Simulation summary

Q: What does r²SCAN give for monoclinic Rh3SrAs2 [C2/m]?
A: The calculated VBM–CBM gap is 0.00 eV.